Simulation summary

We ran r2SCAN on 189Os Mössbauer spectroscopy of Na$_{2}$O$_{6}$OsY (space group #14) and found that its isomer shift against a source of ¹⁸⁹Ir (Os) is -1.88 mm/s.